Computed values

When Hᵢ in MgSi₂B₁₂ (Pnma) is calculated with DFT-HSE06, the E(-/+) - E_VBM is 1.81 eV and the E_CBM - E(-/+) is 0.83 eV.